Compound & Symmetry & System & experimental value & Theory & Remark & Result \\
\hline
(510)-oriented TiTa$_{3}$Nb surface & C2/m, monoclinic & top layer TiTa$_{3}$Nb, then TiTa$_{3}$Nb & - & r²SCAN & - & outward shift δz of outer Ti atoms with respect to mid-slab 0.01 Å; outward shift δz of outer Ta atoms with respect to mid-slab -0.14 Å; outward shift δz of outer Nb atoms with respect to mid-slab -0.08 Å \\
Hf3Pt12Zn & P4/mmm & - & - & r²SCAN & - & worst-axis ρ$_{0λ}$ 42.8 ×10⁻¹⁶ Ω m² \\
BaPb$_{2}$O$_{2}$Te & P2$_{1}$/m, monoclinic & - & - & r²SCAN+rVV10 shifted to the HSE06 gap & - & computed absorption onset energy minus bandgap 0.20 eV; optical absorption edge at 10 μm⁻¹ (direct transitions only) 2.61 eV; direct contribution to the absorption coefficient at 589 nm 0.00 per μm; ideal solar cell efficiency for a 0.5 μm thick absorber with direct absorption only 13.6 % \\
TlAg2MoCl8 & P-1 & - & - & r²SCAN+U+rVV10 & - & average electron effective mass 2.30 m₀ \\
ZrTi4Rh5 & P4/mmm & - & - & r²SCAN & - & C$_{abs}$/V of a small sphere in water (400–700 nm) 12 μm²/μm³; C$_{abs}$/V of a small sphere in water (700–1350 nm) 5.9 μm²/μm³ \\
Sr3Pt4As4 & Immm & - & - & r²SCAN & - & heat of formation -0.99 eV per atom \\
Fm-3m CaO(100) on Pnna GeAsSe(001) & - & - & - & r²SCAN+rVV10 & - & interfacial work of separation 0.346 J/m^2; shortest distance across the interface 2.99 Å; interface dipole Δ -0.475 eV \\
Hf$_{2}$Ti$_{3}$Zn$_{3}$ & Pmmm, orthorhombic & - & - & r²SCAN & - & V/N 17.1 Å³ per atom \\
ordered Hf$_{0.5}$Zr$_{0.5}$O$_{2}$ & Pc, monoclinic & lanthanum–yttrium complex (La$_{\mathrm{Zr}}$–Y$_{\mathrm{Zr}}$), ordered alloy phase & - & PBE0 & - & transition level ε(2−/0) measured from the VBM 1.45 eV \\
amorphous Ge19As17Se64 & - & - & - & r²SCAN+rVV10 & a learned potential made the glass & dielectric constant (electronic part) 6.61; static dielectric constant κ 9.50 \\
α′-Ag$_{3}$In & Pm$\bar{3}$m, cubic & - & - & r²SCAN & - & intrinsic resistivity at 300 K 5.7 μΩ cm \\
Pd$_{3}$B contact on Ga$_{2}$AsSb(001) & - & - & - & r²SCAN with HSE06 band edges & this method failed its lab check & n-type SBH 0.22 eV; p-type SBH 0.20 eV \\
(110)-oriented Fe$_{14}$CoGe surface & Cmmm, orthorhombic & top layer FeGe (out of Fe$_{3}$Ge), then 4 Fe & - & r²SCAN & - & vacuum work function 4.62 eV \\
monolayer GeS on Tl(0001) & - & - & - & r²SCAN+rVV10 & - & work of adhesion W$_{adh}$ for rigid separation 0.480 J/m^2; interfacial spacing 3.02 Å; WF of the contact 3.62 eV; sheet-induced vacuum level shift 0.323 eV \\
FePd5Cu6 & Immm & (001) surface, 17.2 Å film & - & EAM (force field) & - & γ$_{surf}$ 1.62 J/m^2 \\
CaSi$_{2}$O$_{5}$ & P$\bar{1}$, triclinic & - & - & r²SCAN & - & orientation-averaged linear expansion coefficient α(300 K) 8.3 ppm/K; average linear thermal expansion coefficient between 300 and 1000 K 9.9 ppm/K; full-QHA average linear expansion coefficient α at 300 K 8.6 ppm/K; Grüneisen parameter γ at 300 K 1.13; thermal pressure coefficient at 300 K 2.9 MPa/K; ΔV$_{ZP}$/V$_{static}$ 0.87 % of volume \\
Sc$_{6}$MnAl$_{2}$ & P$\bar{6}$2m, hexagonal & - & - & r²SCAN & - & elastic constant C$_{11}$ 116 GPa; elastic constant C$_{12}$ 42.9 GPa; elastic constant C$_{13}$ 52.8 GPa; elastic constant C$_{33}$ 78.5 GPa; elastic constant C$_{44}$ 47.0 GPa \\
alamosite (PbSiO$_{3}$) & - & - & formation enthalpy = -273.83 kcal/mol (alamosite) & r²SCAN & - & heat of formation -2.39 eV per atom \\
amorphous SnO2 & - & interstitial F & - & HSE & this method missed its lab check; a learned potential made the glass; often inside a band & standard deviation of the site distribution of vertical levels for the 0 to -1 transition, referenced to the valence band top 0.26 eV \\
InAl$_{2}$As$_{3}$ & Cm, monoclinic & Cm site ordering & - & r²SCAN & - & directionally averaged hole effective mass (harmonic mean) 0.213 m₀; median optical transition energy E$_{med}$ 4.515 eV; energy per atom referenced to the Cc atomic arrangement 10.35 meV per atom \\
Li$_{2}$ZrF$_{6}$ & C2/c, monoclinic & mobile electrons & - & HSE06 + SOC & The electrons are so heavy that they may hop rather than move in bands, which the calculation assumes & S (900 K, doping 1e+18 cm⁻³) -829 uV/K; S (900 K, doping 1e+19 cm⁻³) -631 uV/K; S (900 K, doping 1e+20 cm⁻³) -432 uV/K; S (900 K, doping 1e+21 cm⁻³) -230 uV/K \\
(110)-oriented Ca$_{5}$Zn$_{4}$Ga surface & P4/mmm, tetragonal & d$_{slab}$ = 10.2 Å & - & HSE & - & density of states within about 0.2 eV of the Fermi energy 0.520 states/eV per atom \\
Fe$_{11}$Ti$_{5}$O$_{24}$ & P1, triclinic & - & - & r²SCAN+U & - & Ti–O nearest-neighbor distance 1.84 Å; Fe–O nearest-neighbor distance 1.94 Å \\
CaSiO3 & Imma & - & - & r²SCAN & - & electron effective mass m$_{n}$* (density of states) 0.43 m₀; N$_{C}$ (300 K) 7.1e+18 cm⁻³; energy of the next conduction band above the lowest one 0.82 eV; effective hole mass 1.3 m₀; hole DOS effective mass 2.3 m₀; N$_{v}$ at 300 K 8.9e+19 cm⁻³ \\
Tl$_{2}$ZrW$_{3}$O$_{12}$ & C2, monoclinic & - & - & r²SCAN & - & computed smallest direct gap 3.39 eV; computed band gap in the presence of spin-orbit coupling 3.34 eV \\
InPuCl$_{5}$ & P1, triclinic & - & - & r²SCAN+U & - & hull distance 91 meV per atom; ρ$_{calc}$ 4.33 g/cc \\
Au5AlBi & P4/mmm & - & - & r²SCAN & - & Bader volume averaged over Au sites 21.1 Å³; Bader volume averaged over Al sites 7.9 Å³; Bader volume averaged over Bi sites 26.7 Å³ \\
Mg$_{2}$OSe & Pmmn, orthorhombic & lithium incorporated on the magnesium sublattice, 2a site (0.25, 0.25, 0.17), most favorable growth conditions for the defect & - & r²SCAN with HSE06 band edges & - & midgap formation energy -0.45 eV \\
Ru$_{4}$NiCu$_{3}$Al$_{8}$ & Amm2, orthorhombic & - & - & BEEF-vdW & - & density of states within about 0.4 eV of the Fermi energy 0.345 states/eV per atom \\
SrCuGaSi2 & I-4m2 & - & - & r²SCAN & - & EFG tensor eigenvalue V$_{zz}$ for Si -2.89 ×10²¹ V/m²; silicon electric field gradient (EFG) asymmetry parameter 0.10 \\
Tl$_{2}$BaP$_{4}$O$_{12}$ & I$\bar{4}$, tetragonal & - & - & r²SCAN & - & bulk modulus B 26 GPa \\
HgO & P3$_{2}$21, trigonal & - & - & r²SCAN + SOC & - & undoped thermopower at 900 K with ∇T along a -309 uV/K; intrinsic c-axis thermopower at 900 K -510 uV/K \\